compound, symmetry, method, magnetisation [T], spin polarisation at Fermi level [%]
Pt3RuNi2, "Cmmm, no. 65", r²SCAN, 0.46, -15
HfMn, Fd-3m, r²SCAN, 0.003, -2